Calculated properties

formula, theory, remark, result
Sb3Ba–a-SiO2 interface, r2SCAN, a learned potential made the glass, effective work function 3.21 eV; Φm of the separated electrode 2.28 eV; unrelaxed work of adhesion 0.804 J/m²
La3Cd–a-ZrO2 interface, r2SCAN, a learned potential made the glass; this method failed a lab check: effective work function on HfO₂, effective work function 3.589 eV
"largely disordered PbW–a-HfO2 interface, interfacial oxygen 7 nm⁻²", r2SCAN, a learned potential made the glass; this method failed its lab check, effective work function 4.584 eV
"crystalline Re–a-HfSiO4 interface, interfacial oxygen 2 nm⁻²", r2SCAN, a learned potential made the glass; this method failed its lab check, effective work function 4.739 eV
crystalline NbTiC2 on amorphous HfO2, r2SCAN, a learned potential made the glass; this method failed its lab check, effective work function 4.171 eV
Pb3W–a-Al2O3 interface, r2SCAN, a learned potential made the glass; this method failed a lab check: effective work function on HfO₂, effective work function 4.105 eV
PtW on amorphous HfO2, r2SCAN, a learned potential made the glass; this method failed a lab check: effective work function on HfO₂, effective work function 4.344 eV
HfSi–a-HfSiO4 interface, r2SCAN, a learned potential made the glass; this method failed a lab check: effective work function on HfO₂, effective work function 4.002 eV
Zn3Tl–a-ZrO2 interface, r2SCAN, a learned potential made the glass; this method failed a lab check: effective work function on HfO₂, effective work function 3.878 eV